First-principles data

Calculations on InAlAs2 [R3m] (at 300 K) with r²SCAN+rVV10 yield a frequency below which heat is carried (50%) of 51 cm-1 and a frequency below which heat is carried (90%) of 115 cm-1.

Calculations on In₂(C₂O₄)₃·6H₂O [P2₁/c] with r²SCAN+rVV10 yield an energy above hull of 24 meV/atom, a cohesive energy of 4.68 eV/atom and a density of 2.79 g/cm³.

Calculations on Cs₂CoI₄ [Pnma] with r²SCAN+U+rVV10 yield a field gradient Vzz (Co) of -0.94 ×10²¹ V/m², a field gradient's asymmetry (Co) of 0.85, a quadrupole coupling size (Co) of 9.55 MHz and a highest NQR line (Co) of 1.89 MHz.

With DFT-r2SCAN, we obtain for Cs₂PbHgCl₆ [Fm3̄m] (uniaxial strain ε = -1.2% along [111]) a volume of 33.0 Å³/atom.

With r²SCAN+rVV10, we obtain for C₇H₄CuN₄O₃ [P1̄] a field gradient Vzz (Cu) of -18.5 ×10²¹ V/m², a field gradient's asymmetry (Cu) of 0.08, a quadrupole coupling size (Cu) of 98.3 MHz and a highest NQR line (Cu) of 49.2 MHz.

With DFT-r2SCAN, we obtain for SrRuO₄ [P6̄] a largest atomic moment of 0.80 μB, a magnetisation of 0.00 T and a lead of parallel spins over the best other order of -93 meV per magnetic atom.

With DFT (LDA), we obtain for Zr₂N₂O [I4/mmm] (remark: doubtful) a mean electron mass of 0.32 m_e.

Calculations on silver contact on silicon, Ag(111)/Si(111), with arsenic replacing silicon at the interface (1.95·10¹⁴ at./cm²) with DFT-HSE06 (remark: an idealized interface; the same calculation in r2SCAN failed its lab check) yield an electron barrier of 0.72 eV and a hole barrier of 0.43 eV.